LaHgPO in P4/nmm, #129 by PBEsol -> theoretical smallest direct gap 0.228 eV